Computed values

| Formula | Symmetry | Theory | Result |
|---|---|---|---|
| NiCO3 | R-3c | r2SCAN+rVV10 | largest altermagnetic splitting 0.38 eV; mean altermagnetic splitting 0.053 eV; lead of the best altermagnetic order over the best other 3.7 meV per magnetic atom |
| tetragonal magnesium manganese(III) oxide | - | r2SCAN+U | largest altermagnetic splitting 0.31 eV; mean altermagnetic splitting 0.078 eV |
| rutile manganese difluoride | P4_2/mnm, tetragonal | r2SCAN+U | largest altermagnetic splitting 0.24 eV; mean altermagnetic splitting 0.058 eV; lead of the best altermagnetic order over the best other 5.1 meV per magnetic atom |
| RbNiO2 | Pna21 | r2SCAN+U | largest altermagnetic splitting 0.11 eV; mean altermagnetic splitting 0.014 eV; lead of the best altermagnetic order over the best other 45.8 meV per magnetic atom |
| Mg4Ni2PtO8 | I4/mmm, tetragonal | r2SCAN+U | largest altermagnetic splitting 0.40 eV; mean altermagnetic splitting 0.067 eV; lead of the best altermagnetic order over the best other 30.7 meV per magnetic atom |
| NaCrF4 | P2_1/c, monoclinic | r2SCAN+U | largest altermagnetic splitting 0.04 eV; mean altermagnetic splitting 0.006 eV; lead of the best altermagnetic order over the best other 0.0 meV per magnetic atom |
| W2Cl7 | P4_2/mmc, tetragonal | r2SCAN+U+rVV10 | largest altermagnetic splitting 0.31 eV; mean altermagnetic splitting 0.065 eV; lead of the best altermagnetic order over the best other 4.0 meV per magnetic atom |
| CrMoF6 | P2_1/c, monoclinic | r2SCAN+U | largest altermagnetic splitting 0.06 eV; mean altermagnetic splitting 0.014 eV; lead of the best altermagnetic order over the best other 1.0 meV per magnetic atom |
| CuFeCl4 | P-42c, tetragonal | r2SCAN+U+rVV10 | largest altermagnetic splitting 0.18 eV; mean altermagnetic splitting 0.034 eV; lead of the best altermagnetic order over the best other 0.1 meV per magnetic atom |
| LiMnO2 (lithium manganese dioxide) | I4_1/a, tetragonal | r²SCAN | largest altermagnetic splitting 0.38 eV; mean altermagnetic splitting 0.129 eV; lead of the best altermagnetic order over the best other 7.2 meV per magnetic atom |
| Mn3Fe2O2F8 | P2_1/c, monoclinic | r2SCAN+U | largest altermagnetic splitting 0.26 eV; mean altermagnetic splitting 0.068 eV; lead of the best altermagnetic order over the best other 1.2 meV per magnetic atom |
| Ca5Mn2AgBi5 | C2 | r2SCAN+rVV10 | largest altermagnetic splitting 0.15 eV; mean altermagnetic splitting 0.033 eV; lead of the best altermagnetic order over the best other 4.2 meV per magnetic atom |
| Rb2ZnMn2S4 | P42/nnm | r²SCAN | largest altermagnetic splitting 0.38 eV; mean altermagnetic splitting 0.072 eV; lead of the best altermagnetic order over the best other 0.4 meV per magnetic atom |
| α-iron sesquioxide | - | r2SCAN+U | largest altermagnetic splitting 0.42 eV; lead of the best altermagnetic order over the best other 82.8 meV per magnetic atom |
| WIBr2 | Cmcm | r2SCAN+U+rVV10 | largest altermagnetic splitting 0.17 eV; mean altermagnetic splitting 0.032 eV; lead of the best altermagnetic order over the best other -0.2 meV per magnetic atom |
| NiThSe3 | Pnma, orthorhombic | r²SCAN | largest altermagnetic splitting 0.21 eV; mean altermagnetic splitting 0.028 eV; lead of the best altermagnetic order over the best other 24.4 meV per magnetic atom |